Calculated properties

## cubic PbSn3Os4V4Li4 [#215]
DFT-PBEsol results
volume of the conventional unit cell: 235.9 Å³
number of formula units Z: 1

## orthorhombic WYN3 [#19]
DFT-r2SCAN results
cell volume: 241.4 Å³
number of formula units Z: 4

## CdI2-type CoO2
PBE+D3(BJ) results
cell volume: 29.79 Å³
number of formula units Z: 1
volume per atom: 9.929 Å³

## monoclinic Pt6Si5 [#11]
DFT-r2SCAN results
volume of the conventional unit cell: 336.6 Å³
number of formula units Z: 2

## monoclinic MoTi [#12]
DFT-r2SCAN results
volume of the conventional unit cell: 129.6 Å³
number of formula units Z: 4

## cubic Hf4CN3 [#221]
MACE-MPA-0 (machine-learned potential) results
unit-cell volume (8 atoms): 93.90 Å³

## tetragonal Pb3CoSb [#136]
DFT-PBE results
unit-cell volume: 517.8 Å³
number of formula units Z: 4

## cubic Ni3Mg3P4 [#215]
DFT-r2SCAN results
unit-cell volume: 160.6 Å³
number of atoms in the cell: 10

## triclinic C14H15N3O5S2 [#1]
r2SCAN+rVV10 results
unit-cell volume (Z = 2): 781.6 Å³
volume per atom: 10.02 Å³

## orthorhombic Nd2S3
HSE06+D3 results
unit cell volume: 453.6 Å³
number of atoms in the cell: 20

## monoclinic Be2RbF5 [#5]
r2SCAN+D4 results
unit-cell volume (16 atoms): 220.9 Å³

## Nb5BeZn2 [I4/mcm]
DFT-r2SCAN results
volume of the conventional unit cell (Z = 4): 510.4 Å³

## orthorhombic Ru5Mo [#65]
vdW-DF-cx results
volume of the unit cell: 166.0 Å³
number of atoms in the cell: 12
volume per atom: 13.83 Å³

## Na2PtI6 [R3]
r2SCAN+rVV10 results
volume of the conventional unit cell (hexagonal axes): 944.5 Å³
number of atoms in the cell: 27
volume per atom: 34.98 Å³

## tetragonal CdRb2SiSe4 [#121]
r2SCAN+rVV10 results
volume of the unit cell: 457.8 Å³
number of atoms in the cell: 16

## trigonal Cd2Zn2CaBa [#164]
PET-OMat-S (machine-learned potential) results
cell volume: 168.3 Å³
number of formula units Z: 1

## 4Hb-TaS2
r2SCAN+rVV10 results
conventional cell volume (12 atoms): 231.0 Å³

## triclinic C10H8N2O2Se [#2]
SevenNet-l3i5+D3(BJ) (machine-learned potential) results
unit cell volume (Z = 2): 479.0 Å³

## monoclinic NbTa5As2P4 [#8]
DFT-PBEsol results
unit cell volume (24 atoms): 384.1 Å³
volume per atom: 16.01 Å³

## orthorhombic Ti3ZrN4 [#65]
DFT-r2SCAN results
volume of the conventional unit cell: 162.6 Å³
number of formula units Z: 2

## tetragonal AlGa3Sb4 [#115]
DFT-r2SCAN results
volume of the unit cell: 231.9 Å³
number of formula units Z: 1

## tetragonal Nb2O5 [#139]
DFT (LDA) results
cell volume (Z = 2): 260.7 Å³
volume per atom: 18.62 Å³

## Cs2PuV3F12 [C2/m]
r2SCAN+U results
volume of the unit cell: 1212 Å³
number of formula units Z: 4
volume per atom: 16.83 Å³

## cubic Zn2AgAu [#225]
DFT-PBE results
volume of the unit cell: 257.6 Å³
number of atoms in the cell: 16
volume per atom: 16.10 Å³

## tetragonal In4CuAu4 [#121]
HSEsol results
volume of the unit cell: 357.1 Å³
number of formula units Z: 2

## tetragonal Zr5Te4 [#87]
DFT-PBEsol results
conventional cell volume (18 atoms): 437.5 Å³

## cubic MnW3 [#223]
DFT-PBE results
remark: doubtful
unit cell volume (Z = 2): 118.3 Å³

## tetragonal MoZrN [#129]
DFT-PBEsol results
unit-cell volume (Z = 2): 79.02 Å³

## tetragonal SnMg2SiN4 [#121]
PET-OMat-S+D3(BJ) (machine-learned potential) results
cell volume V (16 atoms): 193.7 Å³

## tetragonal GaBa2O3Br [#129]
DFT-r2SCAN results
unit-cell volume: 264.3 Å³
number of atoms in the cell: 14
volume per atom: 18.88 Å³

## monoclinic Hf3Sc2YC6 [#12]
PET-OMAD-S (machine-learned potential) results
unit cell volume (24 atoms): 308.6 Å³
volume per atom: 12.86 Å³

## monoclinic SeS2 [#5]
MACE-MPA-0+D3(BJ) (machine-learned potential) results
remark: doubtful: it relaxed to a cell whose proportions differ from the given one's by over 8%
volume of the conventional unit cell (Z = 2): 163.3 Å³